Calculated properties

formula & theory & d$_{min}$ (film–substrate) [Å] & interfacial dipole [eV] \\
\hline
Au (111) grown on SrSb$_2$O$_6$ (10$\bar{1}$1), coincidence cell 4 & r2SCAN+rVV10 & 2.30 & -0.238 \\